Simulation summary

With r²SCAN+U, we obtain for Na4CrSbO6 in C2 a ΔE_hull of 0.0 meV per atom, a density of 4.46 g cm⁻³ and a formation energy E_f calculated with spin–orbit coupling (SOC) of -2.027 eV/atom.
With DFT (r2SCAN), we obtain for Na3Al(PO4)2 in C2/m a ΔE_hull of 0.0 meV per atom, a cohesive energy (E_coh) of 5.21 eV/atom and a density of 3.15 g cm⁻³.